{"compound": "TiN(001) deposited on K-terminated KMgF3(001)", "method": "r2SCAN+rVV10 with HSE06 band edges", "remark": "the interface didn't stay intact", "n-type Schottky barrier [eV]": 2.96}
{"compound": "ZnSe (zinc selenide)", "system": "Br_{i} migration, zinc-blende, singly positive", "method": "CCSD(T) embedded in RPA+", "remark": "this method missed its lab check", "migration energy barrier for 3D percolation [eV]": 0.68}
{"compound": "pyrite-type PdAs2(110) contact to tetragonal LaOF(100), coincidence cell 4", "method": "r2SCAN+rVV10 with HSE06 band edges", "remark": "this method failed a lab check: a barrier's change between two metals on one substrate", "n-type Schottky barrier [eV]": 3.59, "p-type Schottky barrier [eV]": 2.80}
{"compound": "LuSbI6", "space_group": "C2, No. 5", "system": "(001) biaxial strain, ε = -1%", "method": "TPSS", "computed smallest valence-to-conduction band gap at the same k-point [eV]": 2.657}
{"compound": "SnVO4", "space_group": "Cmmm", "system": "at 600 K", "method": "r2SCAN+U", "a-axis lattice thermal conductivity of a single 100 nm grain [W m-1 K-1]": 8.0, "κL ∥ b (within one 100 nm grain) [W m-1 K-1]": 5.3, "single-grain lattice thermal conductivity κl (c axis, 100 nm grain) [W m-1 K-1]": 10}
{"compound": "Pd3CuAl4", "space_group": "R3, No. 146", "method": "r2SCAN", "electric field gradient Vzz at Pd [×10²¹ V/m²]": -1.01, "EFG asymmetry parameter η at the Pd site": 0.67, "Pd quadrupolar coupling constant CQ (absolute value) [MHz]": 16.1, "highest-frequency Pd NQR line [MHz]": 4.49, "electric field gradient Vzz at Cu [×10²¹ V/m²]": -0.18, "EFG asymmetry parameter η at the Cu site": 0.00}
{"compound": "Ca3F7", "space_group": "C2/m, No. 12", "method": "r2SCAN", "average frequency weighted by the Ca partial VDOS [cm^-1]": 210, "average frequency weighted by the F partial VDOS [cm^-1]": 254}
{"compound": "CsAgMnCl6", "space_group": "P312, No. 149", "method": "HSE06", "computed min. direct gap [eV]": 0.64}
{"compound": "Ga2SSe2", "space_group": "Imm2, No. 44", "system": "(001) biaxial strain, ε = +1%", "method": "LDA", "E_strained − E_unstrained [meV/atom]": 1.040, "mean in-plane stress σ∥ (positive = tensile) [GPa]": 0.787}
{"compound": "Ca3Nb2O8", "space_group": "C2/m, No. 12", "method": "HSE06+BSE", "binding energy Eb of the lowest-energy direct exciton [eV]": 1.367, "E_opt (first bright exciton) [eV]": 4.848, "refractive index at 589 nm including excitonic effects": 1.935}
{"compound": "MnFeS2", "space_group": "P-4m2", "method": "r2SCAN+rVV10", "ab-plane hole mass [mₑ]": 3.9, "c-axis hole effective mass [mₑ]": 9.1}
{"compound": "Pd4Te", "space_group": "Fdd2, No. 43", "method": "r2SCAN", "mean interband ε″ (800–2500 nm)": 45}
{"compound": "C14H14F2N2NiO10S2", "space_group": "P-1, No. 2", "method": "r2SCAN+rVV10", "B/G": 2.52, "vl [km s⁻¹]": 3.67, "vt [km s⁻¹]": 1.87, "mean sound velocity vm [km s⁻¹]": 2.10, "characteristic Debye temperature Θ [K]": 294, "minimum lattice thermal conductivity [W m-1 K-1]": 0.91}
{"compound": "CuSbI", "space_group": "R-3m", "method": "HSE06", "computed min. direct gap [eV]": 1.90}
{"compound": "SrCaAuSi3", "space_group": "Fmmm", "method": "r2SCAN", "Ca quadrupolar coupling constant CQ (absolute value) [MHz]": 0.410, "highest-frequency Ca NQR line [MHz]": 0.085}
{"compound": "ScMn2Si2", "space_group": "I4/mmm", "method": "r2SCAN", "remark": "doubtful; without LO-TO splitting", "maximum zone-center phonon frequency (no LO-TO splitting) [cm^-1]": 432}
{"compound": "Ni4Pt3Zn", "space_group": "C2, No. 5", "method": "r2SCAN", "atomic volume [Å³ per atom]": 12.8}
{"compound": "Bi2Te3 (bismuth telluride)", "space_group": "P-3m1, No. 164", "system": "hole carriers", "method": "HSE06 + spin-orbit coupling", "300 K Seebeck coefficient when doped to 1e+18 carriers per cubic centimeter [μV K⁻¹]": 42, "300 K Seebeck coefficient when doped to 1e+19 carriers per cubic centimeter [μV K⁻¹]": 265, "300 K Seebeck coefficient when doped to 1e+20 carriers per cubic centimeter [μV K⁻¹]": 111, "300 K Seebeck coefficient when doped to 1e+21 carriers per cubic centimeter [μV K⁻¹]": 51}
{"compound": "Hf4TiN5", "space_group": "I4/m", "method": "r2SCAN", "saturation magnetisation μ_0M_s [T]": 0.042, "spin polarization P at the Fermi energy [%]": -8}
{"compound": "RuSi2 (10-1)", "space_group": "C2/m, No. 12", "method": "r2SCAN", "work function Φ [eV]": 4.72}
{"compound": "CaPtSi3", "space_group": "I4mm, No. 107", "method": "r2SCAN + spin-orbit coupling", "remark": "The undoped crystal's own electrons and holes change the coefficient by 10 μV/K or more up to 10²¹ per cm³ at 300 K, up to 10²¹ at 600 K and up to 10²¹ at 900 K, and the second set's often at heavier doping and lower temperature too. Those values, of which some even have their sign reversed, hang on the overlap, and on giving electrons and holes the same relaxation time", "undoped Seebeck coefficient at 300 K [μV K⁻¹]": -1, "undoped Seebeck coefficient at 600 K [μV K⁻¹]": -2, "undoped Seebeck coefficient at 900 K [μV K⁻¹]": -4}
{"compound": "Lu3ZrN4", "space_group": "Cmmm, No. 65", "system": "start: r²SCAN", "method": "G0W0 from r2SCAN", "G0W0 electron lifetime at 2 eV [fs]": 6.2, "electron inelastic mean free path λ at 2 eV in the G0W0 approximation [nm]": 4.0, "quasihole lifetime at 2 eV from one-shot GW [fs]": 32.8, "G0W0 hole inelastic mean free path at 2 eV [nm]": 15.2, "electron inelastic mean free path λ at 5 eV in the G0W0 approximation [nm]": 1.5}
{"compound": "CrRhAu", "space_group": "P4/nmm, No. 129", "method": "r2SCAN", "remark": "not the ground state; doubtful", "density of states within about 0.2 eV of the Fermi energy [states/eV per atom]": 1.041}
{"compound": "LaNi2AsN", "space_group": "Cmcm, No. 63", "method": "r2SCAN", "average Bader volume of La [Å3]": 18.5, "average Bader volume of Ni [Å3]": 12.0, "average Bader volume of As [Å3]": 18.1, "average Bader volume of N [Å3]": 12.2}
{"compound": "Ca3CeTh2P6", "space_group": "C2/m, No. 12", "method": "r2SCAN+rVV10", "energy above the convex hull [meV/atom]": 1, "crystal binding energy relative to isolated atoms [eV per atom]": 5.34, "ρ [g cm⁻³]": 5.01, "energy of formation including the spin-orbit interaction [eV per atom]": -1.590}
{"compound": "CuAsTeSe", "space_group": "Pnma", "method": "HSE06", "computed min. direct gap [eV]": 0.53, "computed band-gap energy (incl. SOC) [eV]": 0.47, "ρ [g cm⁻³]": 5.83, "E_hull (compound itself excluded from the hull) [meV/atom]": 67}
{"compound": "SrGeWO6 (11-20)", "space_group": "P312, No. 149", "system": "terminated by half a layer of O over half a layer of O and O, from the bulk band edges", "method": "HSE06", "CBM depth below vacuum [eV]": 5.02}
{"compound": "KSrCoH6", "space_group": "F-43m, No. 216", "system": "Ba_{K}, host decomposition products as atomic reservoirs", "method": "r2SCAN with HSE06 band edges", "energy of defect formation with the Fermi level at the gap centre [eV]": -1.17}
{"compound": "cubic ZnSe(100)/tetragonal ZnSnP2(100) interface, coincidence cell 2", "method": "r2SCAN+rVV10", "d_min across the interface [Å]": 2.31}
{"compound": "CrMn3S6", "space_group": "R-3, No. 148", "system": "Pb_{Mn} (site 2 of 2), substitution level 1/9", "method": "r2SCAN+rVV10", "remark": "doubtful: it includes the strain energy of another functional's geometry", "substitutional energy [eV]": 2.36}
{"compound": "monolayer InSe on Pb(111)", "method": "r2SCAN+rVV10 with HSE06 band edges", "remark": "this method failed a lab check: a barrier's change between two contacts, against spectra", "n-type Schottky barrier [eV]": 0.0761, "p-type Schottky barrier [eV]": 2.34}
{"compound": "MgLa3Zn4", "space_group": "R-3m, No. 166", "method": "MS1", "remark": "doubtful: it includes the strain energy of another functional's geometry", "E_f [eV per atom]": -0.28}